Compound & Space group & Method & Result \\
\hline
YCo$_3$Ti$_2$N$_4$ & #12 & DFT (r2SCAN) & cell volume V 1789 Å³; number of atoms in the cell 160 \\
In4As3P & P-43m & PBE+D3(BJ) & volume of the unit cell 224.8 Å³; number of formula units Z 1 \\